| Formula | Symmetry | System | Method | Electronic specific heat coefficient [mJ/(mol K²)] |
|---|---|---|---|---|
| Ni2Se3 | R-3m | 4.5 GPa | PBEsol+DMFT | 5.430 |